1. amorphous Hf60Y30Al10 oxynitride with 50% N: r2SCAN+rVV10 (remark: a learned potential made the glass) 300 K min. thermal conductivity (Cahill-Pohl) 0.91 W/(m K), high-temperature limit of the Cahill-Pohl minimum thermal conductivity 1.0 W/(m K), v$_L$ 5.03 km/s, transverse sound velocity v$_t$ 2.65 km/s